Calculated properties

DFT (r2SCAN) run on monoclinic Sc4CPS2 (P2/m, No. 10) finished: mean Bader charge (Sc) = 1.73 e, mean Bader charge (C) = -2.20 e, mean Bader charge (P) = -1.81 e, mean Bader charge (S) = -1.45 e
r²SCAN+rVV10 run on monoclinic HfTaTe4 (hafnium tantalum telluride) (C2/m, No. 12) finished: mean Bader charge (Hf) = 1.72 e, mean Bader charge (Ta) = 1.38 e, mean Bader charge (Te) = -0.78 e
DFT (r2SCAN) run on trigonal Hf10Si7 (hafnium silicide) (P-31m, No. 162) finished: mean Bader charge (Hf) = 1.25 e, mean Bader charge (Si) = -1.78 e
DFT (r2SCAN) run on SrMg6Ga2 (P4/mmm) finished: mean Bader charge (Sr) = 1.35 e, mean Bader charge (Mg) = 0.54 e, mean Bader charge (Ga) = -2.28 e
DFT (r2SCAN) run on Sr3PtAu (P21/c) finished: mean Bader charge (Sr) = 1.22 e, mean Bader charge (Pt) = -1.91 e, mean Bader charge (Au) = -1.74 e
r²SCAN+rVV10 run on tetragonal Sr4SbAsO (I4mm, No. 107) finished: mean Bader charge (Sr) = 1.42 e, mean Bader charge (Sb) = -2.08 e, mean Bader charge (As) = -2.07 e, mean Bader charge (O) = -1.53 e
DFT (r2SCAN) run on tetragonal intermetallic FePt9In2 (P4/mmm, No. 123) finished: mean Bader charge (Fe) = 1.07 e, mean Bader charge (Pt) = -0.37 e, mean Bader charge (In) = 1.14 e
r²SCAN+rVV10 run on Ca2Sc3Bi4 (P21/c) finished: mean Bader charge (Ca) = 1.37 e, mean Bader charge (Sc) = 1.45 e, mean Bader charge (Bi) = -1.77 e
r²SCAN+U+rVV10 run on monoclinic RbCdFe2Br8 (rubidium cadmium iron bromide) (C2/m, No. 12) finished: mean Bader charge (Rb) = 0.88 e, mean Bader charge (Cd) = 1.10 e, mean Bader charge (Fe) = 1.33 e, mean Bader charge (Br) = -0.58 e
DFT (r2SCAN) run on hexagonal intermetallic Mg3Al5 (P6_3/mmc, No. 194) finished: mean Bader charge (Mg) = 1.47 e, mean Bader charge (Al) = -0.88 e
DFT (r2SCAN) run on tetragonal Ba2PtO4 (barium platinum oxide) (I4/mmm, No. 139) finished: mean Bader charge (Ba) = 1.56 e, mean Bader charge (Pt) = 1.55 e, mean Bader charge (O) = -1.17 e
DFT (r2SCAN) run on monoclinic Ba2CaB2O6 (C2/m, No. 12) finished: mean Bader charge (Ba) = 1.61 e, mean Bader charge (Ca) = 1.60 e, mean Bader charge (B) = 2.39 e, mean Bader charge (O) = -1.60 e